Simulation summary

We ran r²SCAN on ordered Ba0.5Ca0.5ZnGa (P-3m1) and found that its colour CIELAB (L*) is 79, its colour CIELAB (a*) is -2, its colour CIELAB (b*) is 7 and its colour CIELAB (C*) is 7. When SrZn2O3 (Immm) is calculated with MACE-MPA-0+D3(BJ) (machine-learned potential), the formation energy is -2.0 eV per atom. When Ga2AlB2Sb5 (R3m) is calculated with PET-MAD-S 1.6 (machine-learned potential), the lowest optical phonon at the zone centre (negative if imaginary) is 22.12 cm⁻¹. We ran r²SCAN on Ce3Ir2B2N3 (I4/mmm) and found that its permittivity at 633 nm (ε1) is 8.4 and its permittivity at 633 nm (ε2) is 10. We ran HSE on BiMgSbO6 (P4_2nm) and found that its net magnetic moment is 0.0 μB per atom. When Ag9Cu (Pmmm) is calculated with PET-MAD-S 1.6 (machine-learned potential) (remark: without LO-TO splitting), the highest zone-center phonon frequency is 166 cm⁻¹. We ran r²SCAN on Sc3Hf2TiN6 (C2/m) and found that its mean Bader charge (Sc) is 1.79 e, its mean Bader charge (Hf) is 2.21 e, its mean Bader charge (Ti) is 1.80 e and its mean Bader charge (N) is -1.93 e. We ran HSE on a nearest-neighbor O(N)–H(i) pair in Si2N2O (disilicon dinitride oxide) (Cmc2_1) (remark: the host may rearrange around O_N–H_i(-2); some electrons of O_N(-3) may be the host's own) and found that its binding energy (positive if they attract) (Fermi level at the conduction band's bottom) is -0.47 eV. We ran r²SCAN on CrRh3 (P6_3/mmc) and found that its shear modulus is 111 GPa, its Young's modulus is 287 GPa, its Poisson ratio is 0.29, its density is 11.1 g/cm³, its hydrostatic bulk modulus is 233 GPa and its universal anisotropy index is 0.43. We ran DD-RSH-CAM on the point defect Cl(Se) in CsTeSe3 (P2_1/c) (4e site (0.35, 0.01, 0.71)) (remark: further charges may be stable) and found that its transition level above valence band (+1/-1) is 0.51 eV and its transition level below conduction band (+1/-1) is 0.98 eV. When Pt2CuB (Imma) is calculated with r²SCAN, the computed band gap is 0.0 eV. When the neutral point defect Va(Mo) (site 4 of 4) in ordered MoS0.5Te1.5 (P3m1) (periodic cell with 36 atoms) is calculated with r2SCAN+rVV10, the mean outward shift of the defect site's first shell of neighbours is -0.084 Å and the largest shift of a host atom is 0.110 Å. When the point defect Va(O) in Ag2SeO3 (silver selenite) (P2_1/c) (4e (0.31, 0.22, 0.81), μi from equilibrium with the host's decomposition phases) is calculated with r2SCAN with HSE06 band edges (remark: further charges may be stable; From another starting structure this defect rearranged the whole cell, so a lower form exists, its energies are upper limits, and its levels may be wrong), the formation energy with Fermi level at valence band top (charge +2) is -0.96 eV, the formation energy with Fermi level at valence band top (charge +1) is 0.07 eV and the formation energy with Fermi level at valence band top (charge 0) is 1.54 eV. When NaWSbO6 (Imma) is calculated with r²SCAN, the volume is 15 Å³ per atom. We ran r²SCAN on PtAg5 (P-62m) and found that its bulk modulus is 124 GPa. When the point defect Va(Se) in orthorhombic bismuth(III) selenide (4c site (0.22, 0.25, 0.3), most favorable growth conditions for this defect) is calculated with r2SCAN+rVV10 with HSE06 band edges (remark: further charges may be stable), the formation energy with Fermi level at valence band top (charge +2) is -1.22 eV and the formation energy with Fermi level at valence band top (charge 0) is 1.14 eV.